Calculations on Cs2CrO4 (C2/m) (compare: structure) with LDA yield a DFT-LDA bandgap E<sub>g</sub> of 3.12 eV.

Calculations on trigonal YGeI (P-3m1) (compare: mixture) with LDA yield a DFT-LDA bandgap E<sub>g</sub> of 0.00 eV.